Simulation summary

* ZnCr2O(PO4)2 (Pnma): r²SCAN+U other spins edge below the valence band top 1.59 eV, other spins edge above the conduction band bottom 0.50 eV
* monoclinic V2CrRbO7 (P2/c): r²SCAN+U mean phonon frequency (Rb) 82 cm-1, mean phonon frequency (Cr) 311 cm-1, mean phonon frequency (V) 365 cm-1, mean phonon frequency (O) 461 cm-1
* hexagonal Mo3Y2N6 (P63/mcm): r²SCAN formation energy -1.16 eV per atom
* orthorhombic Pt2Co (Pnma): r²SCAN (remark: metallic, and in good metals electrons carry most of the heat) bulk over shear modulus 2.45, longitudinal sound speed 4.60 km/s, transverse sound speed 2.37 km/s, mean sound speed 2.65 km/s, Debye temperature 327 K, minimum lattice thermal conductivity 0.89 W/(m K)
* beta-calcium metasilicate (P-1), hole transport: r²SCAN + spin-orbit coupling (remark: The holes are so heavy that they may hop rather than move in bands, which the calculation assumes) Seebeck coefficient at 300 K (doping 1e+18 per cm³) 733 μV/K, Seebeck coefficient at 300 K (doping 1e+19 per cm³) 535 μV/K, Seebeck coefficient at 300 K (doping 1e+20 per cm³) 337 μV/K, Seebeck coefficient at 300 K (doping 1e+21 per cm³) 141 μV/K
* tetragonal Fe2MnTi3 (P4/mmm), P = 8 GPa: PBEsol+DMFT calculated band gap 0.00 eV
* trigonal Al3Ir2 (P-3m1), neutral interstitial krypton atom, 45 atoms per supercell: GGA-PBEsol density of states within about 0.4 eV of the Fermi level 0.379 states/eV per atom
* orthorhombic ThBa3Se7 (Imm2), structure relaxed with r2SCAN+rVV10: HISS calculated band gap 2.11 eV